First-principles data

Sc2Cu5Ga3 (R-3m), spin-orbit: if heavy
functional: anisotropic Eliashberg theory in r²SCAN
T_c (anisotropic Eliashberg, r2SCAN, any SOC correction included): 0.4 K